DFT (PBEsol) run on In8GeSiO16 in P-1 finished: unit cell volume (26 atoms) = 340.9 Å³
r²SCAN+rVV10 run on SiTeO5 in C2 finished: unit cell volume = 1774 Å³, number of formula units Z = 20
DFT (LDA) run on cubic CsHgCl3 in Pm-3m finished: volume of the unit cell = 142.3 Å³, number of formula units Z = 1
DFT (r2SCAN) run on AlGa2N2P in I-4m2 finished: volume of the conventional unit cell = 162.4 Å³, number of formula units Z = 2